Compound, Symmetry, Theory, Result
RbYSnBr6, P312, MACE-MPA-0 (machine-learned potential), conventional cell volume (Z = 1) 388.8 Å³; volume per atom 43.20 Å³
Sn3SeTe2, P-3m1, AM05, conventional cell volume 181.1 Å³; number of atoms in the cell 6; volume per atom 30.19 Å³
Pb2TiO3, P21/m, r²SCAN+U+rVV10, conventional cell volume 776.2 Å³; number of atoms in the cell 48
Pb2HfSnO6, P4/mmm, revPBE, conventional cell volume 146.2 Å³; number of formula units Z 1
PbGe3, P-6m2, RPBE, conventional cell volume 237.1 Å³; number of formula units Z 2
HfTiSi, Ima2, DFT (PBEsol), conventional cell volume (Z = 4) 200.6 Å³
InMoF6, Imma, r2SCAN meta-GGA, conventional cell volume 677.8 Å³; number of formula units Z 4
TiZn6Al, Cmmm, r2SCAN meta-GGA, conventional cell volume 235.7 Å³; number of formula units Z 2
Al5P4As, I-4m2, revTPSS, conventional cell volume 420.9 Å³; number of formula units Z 2
Ba2LaNbO6, C2/m, HSE06 hybrid DFT, conventional cell volume 320.3 Å³; number of atoms in the cell 20
TiNb4C4, C2/m, r2SCAN meta-GGA, conventional cell volume (Z = 2) 217.3 Å³
K2PdSe10, Pbam, vdW-DF2, conventional cell volume (52 atoms) 1709 Å³
TiNb2Al, P4/mmm, DFT (PBEsol), conventional cell volume (4 atoms) 66.57 Å³; volume per atom 16.64 Å³
NaAgZn4Sc2O8, P-3m1, r2SCAN meta-GGA, conventional cell volume (16 atoms) 196.2 Å³
NiAu2AgIn, P3m1, r²SCAN+rVV10, conventional cell volume (5 atoms) 90.02 Å³; volume per atom 18.00 Å³
GaTaO4, P1, PET-MAD-S 1.6+D3(BJ) (machine-learned potential), conventional cell volume (24 atoms) 254.7 Å³
Zr6N5, C2/m, PET-MAD-S 1.6 (machine-learned potential), conventional cell volume (Z = 2) 291.8 Å³
magnesium metasilicate (MgSiO3), C2/m, MACE-MPA-0+D3(BJ) (machine-learned potential), conventional cell volume (Z = 4) 184.3 Å³
LaAg2Al2, I4/mmm, r2SCAN meta-GGA, conventional cell volume 214.7 Å³; number of atoms in the cell 10
sodium hexabromoplatinate(IV) (Na2PtBr6), R-3, PET-MAD-S 1.6+D3(BJ) (machine-learned potential), "conventional cell volume (hexagonal axes, 27 atoms) 734.1 Å³"
BeB2O4, Pc, r2SCAN meta-GGA, conventional cell volume 98.28 Å³; number of atoms in the cell 14; volume per atom 7.020 Å³
Ir2SnPb, P-6m2, SCAN+rVV10, conventional cell volume 78.35 Å³; number of formula units Z 1
hcp scandium, P63/mmc, MACE-MPA-0 (machine-learned potential), conventional cell volume 48.64 Å³; number of atoms in the cell 2
D024 TiPd3, P63/mmc, HSEsol, conventional cell volume (Z = 4) 228.2 Å³; volume per atom 14.26 Å³
rock-salt sodium fluoride, Fm-3m, BEEF-vdW, conventional cell volume 105.9 Å³; number of formula units Z 4
VPdTe2S2, P2/m, r2SCAN meta-GGA, conventional cell volume (6 atoms) 133.8 Å³
Ta3CoB4, Pnma, r2SCAN meta-GGA, conventional cell volume (Z = 4) 332.8 Å³
L12 LaPb3, -, r2SCAN meta-GGA, conventional cell volume 121.1 Å³; number of formula units Z 1
Cu2CdSiSeTe3, Cm, BEEF-vdW, conventional cell volume 447.9 Å³; number of atoms in the cell 16; volume per atom 27.99 Å³
Ta4C2PS, P-6m2, DFT (PBEsol), conventional cell volume 106.1 Å³; number of atoms in the cell 8
La5Os2Si2Sb2O3Br, P4/nmm, r²SCAN+rVV10, conventional cell volume 648.3 Å³; number of formula units Z 2
La2AsTe, P4/mmm, N12, conventional cell volume (Z = 1) 122.4 Å³; volume per atom 30.59 Å³